compound, method, remark, theoretical band-gap energy of the gate insulator [eV]
amorphous Ta0.6Si0.4O2.3 on GaN, dielectric-dependent PBE0, a learned potential made the glass, 6.379
amorphous Al₀.₉La₀.₁O₁.₅ gate dielectric on GaN, dielectric-dependent PBE0, a learned potential made the glass, 7.063
amorphous Ta₀.₉Si₀.₁O₂.₄₅ gate dielectric on GaN, dielectric-dependent PBE0, a learned potential made the glass, 5.789
amorphous Hf₀.₉Al₀.₁O₁.₉₅ gate dielectric on monolayer WS₂, dielectric-dependent PBE0, a learned potential made the glass; this method failed its lab check, 6.067
amorphous Sc2Zr2O7 on GaAs, dielectric-dependent PBE0, a learned potential made the glass; this method failed its lab check, 5.796
amorphous Lu₂O₃ gate dielectric on InP, dielectric-dependent PBE0, a learned potential made the glass; this method failed its lab check, 5.494
amorphous Sr₀.₆Ti₀.₄O₁.₄ gate dielectric on 4H-SiC, dielectric-dependent PBE0, a learned potential made the glass, 5.837
amorphous Si₀.₆Sr₀.₄O₀.₉₇N₀.₄₂ gate dielectric on 4H-SiC, dielectric-dependent PBE0, a learned potential made the glass, 5.826
amorphous Si₀.₉Be₀.₁O₁.₉ gate dielectric on GaN, dielectric-dependent PBE0, a learned potential made the glass, 9.516
amorphous Ca₀.₇Si₀.₃O₀.₉₅N₀.₂₄ gate dielectric on GaN, dielectric-dependent PBE0, a learned potential made the glass, 4.813
amorphous Hf₀.₅Si₀.₅O₁.₇₁N₀.₁₉ gate dielectric on 4H-SiC, dielectric-dependent PBE0, a learned potential made the glass, 6.349
amorphous Ti₀.₈Ta₀.₂O₂.₁ gate dielectric on InSb, dielectric-dependent PBE0, a learned potential made the glass; this method failed its lab check, 4.865